Computed values

MnPd3As2 (P-1)
functional: r²SCAN
mean Bader basin volume (Mn): 10.8 Å³
mean Bader basin volume (Pd): 16.4 Å³
mean Bader basin volume (As): 17.1 Å³

CeF₇Tl₃ (No. 8)
functional: r²SCAN
mean Bader basin volume (Tl): 30.2 Å³
mean Bader basin volume (Ce): 15.5 Å³
mean Bader basin volume (F): 15.9 Å³